Calculations on Co10MoWSi8 (I4/mmm) with DFT (r2SCAN) (remark: doubtful) yield an energy of mixing from Co5WSi4 and Co5MoSi4 in the P4/mmm structure of -0.459 meV/atom.